When Tl₂Mo₄O₁₃ (space group R3, No. 146) (temperature: 300) is calculated with r²SCAN+U, the lattice thermal conductivity along the c axis at room temperature (BTE, r2SCAN+U) is 0.34 W/m·K.